{"compound": "scandium nickel silicide (ScNi₂Si₂)", "space_group": "I4/mmm", "method": "r2SCAN", "unit cell volume [Å³]": 137.1, "number of atoms in the cell": 10}
{"compound": "Pb2ZrFeO6", "space_group": "Fm-3m", "method": "SevenNet-l3i5 (machine-learned potential)", "unit-cell volume (40 atoms) [Å³]": 534.0}
{"compound": "HfS₃TeZr", "space_group": "P3m1", "method": "rVV10", "cell volume V (6 atoms) [Å³]": 149.2}
{"compound": "Br₅ClCs₂PbSn", "space_group": "Amm2", "method": "MACE-MPA-0 (machine-learned potential)", "volume of the unit cell (Z = 2) [Å³]": 828.4}